Calculated properties

Formula	Symmetry	Functional	Result
titanium gold carbide (Ti5Au2C3)	R-3m, rhombohedral	DFT (r2SCAN)	E_hull 14 meV per atom; cohesive energy 6.11 eV per atom; electronic DOS g(E_F) 0.69 per eV per atom; Sommerfeld parameter γ from the bare DOS at E_F 16.2 mJ/(mol K²); density ρ 8.47 g/cm3; formation energy E_f calculated with spin–orbit coupling (SOC) -0.816 eV per atom
Hf4GeSi	P4/mcc	DFT (r2SCAN)	E_hull 0.0 meV per atom; cohesive energy 6.42 eV per atom; electronic DOS g(E_F) 0.38 per eV per atom; Sommerfeld parameter γ from the bare DOS at E_F 5.34 mJ/(mol K²); density ρ 11.95 g/cm3; formation energy E_f calculated with spin–orbit coupling (SOC) -0.756 eV per atom
inverse Heusler Fe2CoGa	-	DFT (r2SCAN)	E_hull 69 meV per atom; cohesive energy 4.34 eV per atom; electronic DOS g(E_F) 0.69 per eV per atom; Sommerfeld parameter γ from the bare DOS at E_F 6.52 mJ/(mol K²); density ρ 8.49 g/cm3
intermetallic HfNb2Zn6	R-3m, rhombohedral	DFT (r2SCAN)	E_hull 96 meV per atom; cohesive energy 3.27 eV per atom; electronic DOS g(E_F) 0.35 per eV per atom; Sommerfeld parameter γ from the bare DOS at E_F 7.47 mJ/(mol K²); density ρ 8.94 g/cm3; formation energy E_f calculated with spin–orbit coupling (SOC) -0.155 eV per atom
intermetallic MgIr3Ga2	P4/mmm, tetragonal	DFT (r2SCAN)	E_hull 16 meV per atom; cohesive energy 5.30 eV per atom; electronic DOS g(E_F) 0.16 per eV per atom; Sommerfeld parameter γ from the bare DOS at E_F 2.34 mJ/(mol K²); density ρ 14.57 g/cm3; formation energy E_f calculated with spin–orbit coupling (SOC) -0.484 eV per atom
ScZr2Mn9	C2	DFT (r2SCAN)	E_hull 54 meV per atom; cohesive energy 3.78 eV per atom; electronic DOS g(E_F) 0.64 per eV per atom; Sommerfeld parameter γ from the bare DOS at E_F 18.2 mJ/(mol K²); density ρ 6.06 g/cm3
lanthanum palladium gallium boride (La2Pd6GaB)	Pmmn, orthorhombic	DFT (r2SCAN)	E_hull 68 meV per atom; cohesive energy 4.91 eV per atom; electronic DOS g(E_F) 0.42 per eV per atom; Sommerfeld parameter γ from the bare DOS at E_F 9.8 mJ/(mol K²); density ρ 8.99 g/cm3
yttrium iridium tin silicide (Y2Ir5SnSi2)	P4/mbm, tetragonal	DFT (r2SCAN)	E_hull 66 meV per atom; cohesive energy 6.53 eV per atom; electronic DOS g(E_F) 0.28 per eV per atom; Sommerfeld parameter γ from the bare DOS at E_F 6.6 mJ/(mol K²); density ρ 13.02 g/cm3; formation energy E_f calculated with spin–orbit coupling (SOC) -0.860 eV per atom
intermetallic RbMg4Tl5	P4/mmm, tetragonal	DFT (r2SCAN)	E_hull 23 meV per atom; cohesive energy 1.87 eV per atom; electronic DOS g(E_F) 0.34 per eV per atom; Sommerfeld parameter γ from the bare DOS at E_F 8.0 mJ/(mol K²); density ρ 7.49 g/cm3; formation energy E_f calculated with spin–orbit coupling (SOC) -0.102 eV per atom
intermetallic PdZn5	P-62m, hexagonal	DFT (r2SCAN)	E_hull 23 meV per atom; cohesive energy 2.16 eV per atom; electronic DOS g(E_F) 0.25 per eV per atom; Sommerfeld parameter γ from the bare DOS at E_F 3.54 mJ/(mol K²); density ρ 8.62 g/cm3
hafnium palladium antimonide (Hf2PdSb3)	P-4m2, tetragonal	DFT (r2SCAN)	E_hull 91 meV per atom; cohesive energy 4.61 eV per atom; electronic DOS g(E_F) 0.45 per eV per atom; Sommerfeld parameter γ from the bare DOS at E_F 6.42 mJ/(mol K²); density ρ 10.38 g/cm3; formation energy E_f calculated with spin–orbit coupling (SOC) -0.536 eV per atom
Ta2Mo	P4/mmm	DFT (r2SCAN)	E_hull 19 meV per atom; cohesive energy 7.32 eV per atom; electronic DOS g(E_F) 0.86 per eV per atom; Sommerfeld parameter γ from the bare DOS at E_F 6.06 mJ/(mol K²); density ρ 14.8 g/cm3; formation energy E_f calculated with spin–orbit coupling (SOC) -0.147 eV per atom